DFT results

| crystal | space group | method | remark | energy of mixing from PbS and SrS in the Fm-3m structure [meV/atom] |
|---|---|---|---|---|
| SrPbS2 | P4/mmm | LDA (VWN) | doubtful: it includes the strain energy of another functional's geometry | -15.67 |